First-principles data

When Yb2PdPtSb2 (P-4m2) is calculated with HSE06, the volume of the conventional unit cell is 145.6 Å³, the number of formula units Z is 1 and the volume per atom is 24.27 Å³. When Cd3PbS4 (Pm-3m) is calculated with r2SCAN, the volume of the conventional unit cell (Z = 1) is 175.2 Å³ and the volume per atom is 21.91 Å³. When ZnGa2O4 (Cmcm) is calculated with LDA, the volume of the conventional unit cell (Z = 4) is 261.9 Å³. We ran r²SCAN+U on MnF2 (Pnma) and found that its volume of the conventional unit cell (Z = 4) is 141.8 Å³ and its volume per atom is 11.82 Å³. We ran PBEsol on HfZrTi2Se8 (C222) and found that its volume of the conventional unit cell is 561.6 Å³ and its number of formula units Z is 2. We ran SevenNet-0 (machine-learned potential) on Sc3InBi2O4 (Amm2) and found that its volume of the conventional unit cell (Z = 2) is 381.3 Å³. We ran OFR2 on FeGe2 (I4/mcm) and found that its volume of the conventional unit cell is 166.4 Å³ and its number of formula units Z is 4. We ran r²SCAN+SOC on Li2MgHgF6 (R3) and found that its volume of the conventional unit cell (hexagonal axes) is 331.7 Å³, its number of formula units Z is 3 and its volume per atom is 11.06 Å³. We ran r²SCAN+D3(BJ) on W4As4IBr3 (Pm) and found that its volume of the conventional unit cell is 263.5 Å³ and its number of formula units Z is 1. We ran MEAM (force field) on CoPd5 (R32) and found that its volume of the conventional unit cell (hexagonal axes) is 251.2 Å³ and its number of atoms in the cell is 18. When HfAuZn2 (F-43m) is calculated with r2SCAN, the volume of the conventional unit cell is 266.1 Å³, the number of formula units Z is 4 and the volume per atom is 16.63 Å³. We ran r2SCAN on SrPdZn4 (P-6m2) and found that its volume of the conventional unit cell (6 atoms) is 109.8 Å³.